At the hybrid DFT (HSE06) level, n-type conduction in Rb2KHoF6 (rubidium potassium holmium fluoride) (space group Fm-3m) shows a maximum PF/τ at 300 K of 3.1 ×10¹⁰ W/(m K² s), a maximum PF/τ at 600 K of 8.5 ×10¹⁰ W/(m K² s) and a maximum PF/τ at 900 K of 15 ×10¹⁰ W/(m K² s).
According to DFT (r2SCAN), Mg5Pt4In (space group P4/mmm) has an unscreened Drude plasma frequency ħω_p of 6.41 eV, a smallest eigenvalue of the unscreened plasma frequency tensor of 6.17 eV, a lowest plasmon energy of 14.51 eV, a plasmonic figure of merit −ε′/ε″ at 633 nm of 0.91, a solar absorptance at zero transmittance of 26 % and a luminous transmittance of a 10 nm thick film of 25 %.
According to DFT (r2SCAN), FeNiAs4 (iron nickel arsenide) (space group P2/m) has a ΔHf of -0.22 eV per atom.
According to DFT (r2SCAN), Cl4F2IrK2 (space group C2/m) has an E_hull of 12 meV/atom, an atomization energy per atom of 3.50 eV per atom, a crystallographic density Dx of 3.56 g/cc, a formation enthalpy with spin-orbit coupling of -1.764 eV per atom and a cohesive energy per atom with spin-orbit coupling (SOC) of 3.42 eV per atom.
At the DFT (r2SCAN) level, CrNiAs (space group P-62m) shows a volume scaling exponent of the magnetic moment of 1.05 and a bulk modulus B of 138 GPa.
According to DFT (r2SCAN), SrCaN2 (strontium calcium nitride) (space group C2/m) has a dE_g/dP of 5.3 meV/GPa, a calculated V(dE_g/dV) of -0.28 eV, a calculated direct band gap deformation potential ∂Eg,dir/∂ln V of 0.40 eV, a volume scaling exponent of the magnetic moment of 0.18 and a bulk modulus B of 53.3 GPa.
According to DFT (r2SCAN), Bi5Al2O12 (bismuth aluminum oxide) (space group C2/m) has a bulk modulus B of 131 GPa.
According to HSE06+SOC, mobile holes (h⁺) in B3Cd5FO9 (space group Cm) (remark: The holes are so heavy that they may hop rather than move in bands, which the calculation assumes) has a thermopower at 300 K for a doping level of 1e+18 cm⁻³ of 766 uV/K, a thermopower at 300 K for a doping level of 1e+19 cm⁻³ of 568 uV/K, a thermopower at 300 K for a doping level of 1e+20 cm⁻³ of 370 uV/K and a thermopower at 300 K for a doping level of 1e+21 cm⁻³ of 171 uV/K.